Simulation summary

Ta4Nb4Cr12CoNi3 [C2/m]
functional: PBEsol
conventional cell volume (48 atoms): 631.7 Å³
volume per atom: 13.16 Å³

Hf2Zr2CN3 [P4mm]
functional: BLYP
volume of the unit cell: 100.5 Å³
number of formula units Z: 1

LaAg [Cmcm]
functional: HSE06
unit cell volume: 234.2 Å³
number of formula units Z: 4
volume per atom: 29.27 Å³

Ni2InZn [I4/mmm]
functional: r2SCAN
unit cell volume: 107.3 Å³
number of atoms in the cell: 8

ScAgBe4 [Cmmm]
functional: r2SCAN
cell volume (Z = 2): 144.1 Å³

Bi2S2IBr [Pmc21]
functional: rev-vdW-DF2
cell volume V (12 atoms): 349.7 Å³
volume per atom: 29.14 Å³

Cd3SSe2 [R3]
functional: r2SCAN
conventional cell volume (hexagonal axes, 36 atoms): 998.2 Å³

Ga2SnSi2Te3 [R3m]
functional: r2SCAN+rVV10
unit cell volume (hexagonal axes): 697.4 Å³
number of formula units Z: 3
volume per atom: 29.06 Å³

Sc2MgS4 [R3m]
functional: r2SCAN
cell volume (hexagonal axes, 21 atoms): 477.1 Å³

AgAl3 [Cmmm]
functional: WC
volume of the conventional unit cell: 130.8 Å³
number of atoms in the cell: 8

yttrium monoaluminate [R-3]
functional: PBEsol
unit-cell volume (hexagonal axes): 335.8 Å³
number of atoms in the cell: 30

SnC2Si5 [P-42m]
functional: PBEsol
volume of the unit cell: 124.2 Å³
number of formula units Z: 1